Simulation summary

Calculations on SiO2 (space group I41/amd) with PET-MAD-S 1.6 (machine-learned potential) yield a unit cell volume of 102.1 Å³ and a number of atoms in the cell of 12.